Q: What does EV93 give for Ni3Fe2Co2 [Imm2] (remark: another spin order may be lower)?
A: The total magnetic moment is 10.45 μB per formula unit.

Task: estimate the r2SCAN+rVV10 result for Au2RbBr3 [Imm2].
Answer: total magnetic moment 0.00 μB per formula unit

Q: What does r2SCAN meta-GGA give for ZnNi7 [Fm-3m]?
A: The total magnetic moment is 4.30 μB per formula unit.

Q: What does r2SCAN meta-GGA give for ZrFe5Al7 [Imm2]?
A: The total magnetic moment is 10.12 μB per formula unit.

Task: estimate the r2SCAN meta-GGA result for SnMnTl2Te4 [I-42m].
Answer: total magnetic moment 0.00 μB per formula unit

Task: estimate the r2SCAN meta-GGA result for AgSr3 [Cmcm].
Answer: total magnetic moment 0.14 μB per formula unit

Q: What does DFT (PBE) give for CoY4Mg [F-43m]?
A: The total magnetic moment is 0.00 μB per formula unit.

Q: What does r2SCAN+rVV10 give for NdCsTe2 [R-3m] (remark: 4f moments left out)?
A: The total magnetic moment is 0.00 μB per formula unit.

Q: What does r2SCAN+U give for tetragonal bismuth cobaltite [P4mm]?
A: The total magnetic moment is 0.00 μB per formula unit.

Q: What does HSE06 hybrid DFT give for Os2PuSi2 [I4/mmm]?
A: The total magnetic moment is 5.07 μB per formula unit.

Task: estimate the r2SCAN meta-GGA result for Al3O2 [P-3m1].
Answer: total magnetic moment 0.00 μB per formula unit

Q: What does r2SCAN meta-GGA give for Zn2MgSe3 [Cc]?
A: The total magnetic moment is 0.00 μB per formula unit.

Q: What does r2SCAN meta-GGA give for K2(NO2)(NO3) [P-1]?
A: The total magnetic moment is 0.00 μB per formula unit.

Q: What does r2SCAN+rVV10 give for VPd2Se3 [P2_1/m]?
A: The total magnetic moment is 0.00 μB per formula unit.

Q: What does r2SCAN meta-GGA give for CoMnCs2F6 [P4/mmm] (remark: another spin order may be lower)?
A: The total magnetic moment is 2.0 μB per formula unit.

Q: What does DFT (PBEsol) give for VZnO3 [Cmcm]?
A: The total magnetic moment is 0.00 μB per formula unit.